Computed values

## As₂In₂Sr (P2/m, No. 10)
r2SCAN+rVV10 shifted to the HSE06 gap results
calculated onset–gap separation (E_onset − E_gap): 0.27 eV
energy at which direct absorption first reaches 10 per micrometre: 2.07 eV
direct optical absorption coefficient α at λ = 589 nm: 11 per μm
ideal solar cell efficiency for a 0.5 μm thick absorber with direct absorption only: 24.0 %

## indium monochloride (InCl) (Cmcm, No. 63)
r2SCAN+rVV10 shifted to the HSE06 gap results
calculated onset–gap separation (E_onset − E_gap): 0.40 eV
energy at which direct absorption first reaches 10 per micrometre: 2.69 eV
direct optical absorption coefficient α at λ = 589 nm: 1.1 per μm
ideal solar cell efficiency for a 0.5 μm thick absorber with direct absorption only: 20.5 %